Simulation summary

Au1 In4 Ni2 (space group R-3m, rhombohedral) was studied in DFT (r2SCAN), where its unit cell volume (hexagonal axes) equals 413.5 Å³ and its number of atoms in the cell equals 21.
Within rev-vdW-DF2, Pr2CF2 (space group P-3m1) is found to have a unit cell volume of 86.40 Å³ and a number of atoms in the cell of 5.
Within SevenNet-l3i5 (machine-learned potential), Al3 As2 Sb1 (space group I-4m2, tetragonal) is found to have a unit cell volume (Z = 2) of 311.9 Å³ and a volume per atom of 25.99 Å³.
Li2RhO3 (space group C2/m) was studied in DFT (r2SCAN), where its unit cell volume (Z = 4) equals 212.4 Å³.
Within DFT-PBE, Al1 As3 In2 (space group P3m1, trigonal) is found to have a unit cell volume (Z = 1) of 164.8 Å³.
Within r2SCAN+rVV10, C<sub>14</sub>H<sub>14</sub>Br<sub>4</sub>Hg<sub>2</sub>S<sub>2</sub> (space group C2/c, monoclinic) is found to have a unit cell volume (144 atoms) of 1911 Å³ and a volume per atom of 13.27 Å³.
In1 Zr2 (space group P6<sub>3</sub>/mmc, hexagonal) was studied in DFT (r2SCAN), where its unit cell volume (Z = 2) equals 134.2 Å³.
La4 Mn2 Ni1 O10 (space group I4/mmm, tetragonal) was studied in PBE+U, where its unit cell volume equals 441.7 Å³ and its number of formula units Z equals 2.